Calculated properties

r2SCAN+rVV10 with HSE06 band edges run on Ba2Ge2Te5 [Pna2_1, #33], F(Te), 4a (0.08, 0.7, 0.55) finished: (-/+) CTL above the VBM = 0.76 eV, (-/+) CTL below the CBM = 0.59 eV
DD-RSH-CAM run on ZnInAlO4 [Cmcm, #63], In(Zn) finished: (0/+) CTL above the VBM = 4.85 eV, donor ionization energy (0/+) = 0.03 eV
DD-RSH-CAM run on ilmenite-type ZnGeO3 [R-3], O vacancy (remark: further charges may be stable) finished: (0/2+) CTL above the VBM = 4.35 eV, (0/2+) CTL below the CBM = 1.49 eV
r2SCAN+rVV10 with HSE06 band edges run on GeP2 [Pbam, #55], H(i) (remark: further charges may be stable) finished: (-/+) CTL above the VBM = 1.18 eV, (-/+) CTL below the CBM = 0.46 eV